| Compound | Symmetry | Case | Method | Remark | Result | expt. |
|---|---|---|---|---|---|---|
| I4/mmm Hf3Te2(001) on Pm-3m Ti3InN(100) | - | - | r²SCAN+rVV10 | - | ideal work of separation (W_sep) 1.17 J m-2; shortest interatomic distance across the interface 2.73 Å; Φ(Hf₃Te₂) − Φ(Ti₃InN) 0.440 eV | - |
| CuGaSe₂ | P3m1, no. 156 | - | DFT (r2SCAN) | - | F_vib including zero-point energy at 50 K 26 meV/atom; F_vib including zero-point energy at 100 K 21 meV/atom; F_vib including zero-point energy at 298 K -36 meV/atom; F_vib including zero-point energy at 600 K -183 meV/atom; F_vib including zero-point energy at 1000 K -438 meV/atom | - |
| ScFe6Si6 | P6/mmm | - | DFT (PBEsol) | - | shear modulus μ 124 GPa; Young's modulus (Y) 309 GPa | - |
| Hf₂Se₃Te₃Ti | P3m1, no. 156 | pressurized to 2 GPa | r²SCAN+D3(BJ) | without LO-TO splitting | ω_max(Γ) 281 cm-1 | - |
| In₂Sn₆Sr | Cmmm, no. 65 | - | DFT (r2SCAN) | - | lightness (L*) 91; a* value -1; b* value 1; chroma (C*ab) 1 | - |
| CuF2 | P42/mnm | - | DFT (PBEsol) | doubtful: it relaxed to a cell whose proportions differ from the given one's by over 8% | E_form -1.50 eV atom⁻¹ | CuF2 (P21/c): formation enthalpy = -539 kJ/mol (298 K) |
| Np₂Te₃ | Pnma, no. 62 | - | r²SCAN+rVV10 | - | highest magnetic moment on any atom 3.88 Bohr magnetons; Js 0.59 T; lowest energy among non-FM spin configurations, referenced to FM 7 meV per magnetic atom | - |
| GeMnO₅Ti | P-1, no. 2 | - | r²SCAN+U | - | atomic volume 12.1 Å^3/atom | - |